First-principles data

r2SCAN gives TaPdRhAl in I4/mmm a unit-cell volume of 234.6 Å³ and a number of atoms in the cell of 16.

PBEsol predicts that TaAu3 in Fm-3m has a unit-cell volume (16 atoms) of 271.0 Å³.

PBEsol+D3(BJ) predicts that AgIn2AsS2 in I-4m2 has a unit-cell volume (12 atoms) of 293.9 Å³.

r2SCAN gives MgTiCo2 in P4/mmm a unit-cell volume (4 atoms) of 54.20 Å³.

PW91 gives Li2TaNbO6 in R3 a unit-cell volume (hexagonal axes) of 326.8 Å³, a number of formula units Z of 3 and a volume per atom of 10.89 Å³.

HSE06 predicts that Al2Rh in Pmmm has a unit-cell volume of 84.05 Å³, a number of atoms in the cell of 6 and a volume per atom of 14.01 Å³.

r2SCAN predicts that Mo3C2P in P-6m2 has a unit-cell volume of 69.72 Å³ and a number of atoms in the cell of 6.

LDA gives NaLi2Ag in P4/mmm a unit-cell volume of 76.56 Å³ and a number of atoms in the cell of 4.